- BaCd2N2 in P-3m1: DFT-PBEsol lowest zone-center optical phonon frequency (negative if imaginary) 87.22 cm⁻¹
- Sr₄Cu₂O₇ in #14, V_Sr center, Wyckoff 4e, x = 0.29, y = 0.73, z = 0.44, equilibrated with the competing phases the compound would decompose into: r2SCAN with HSE06 band edges (remark: further charges may be stable) formation energy in the +2 charge state with the Fermi level at the valence band maximum 2.79 eV, formation energy in the 0 charge state with the Fermi level at the valence band maximum 3.49 eV, formation energy in the -2 charge state with the Fermi level at the valence band maximum 5.66 eV
- Li₂TiV₂O₆ in #12: r2SCAN+U crystallographic density Dx 3.93 g/cm^3, signed distance to the hull of all other phases (positive above) 48 meV/atom
- PdNiGe in #129, (110)-plane biaxial strain: -0.75%: DFT-PBEsol lowest zone-center optical phonon frequency (negative if imaginary) 99.08 cm⁻¹